rhombohedral YbCoGaO4 (space group #160) | r2SCAN+U shifted to the HSE06 gap | refractive index at long wavelengths: 1.92 | electronic permittivity: 3.70 | refractive index at 589 nm: 1.98 | birefringence at long wavelengths: 0.024 | birefringence at 589 nm: 0.049 | Abbe number: 18
monoclinic Rb3KZn2Pb2 (space group #6) | r2SCAN shifted to the HSE06 gap+SOC | refractive index at long wavelengths: 3.43 | electronic permittivity: 11.8 | refractive index at 589 nm: 3.53 | birefringence at long wavelengths: 0.817 | birefringence at 589 nm: 1.720 | onset of direct absorption at 1 per μm: 0.81 eV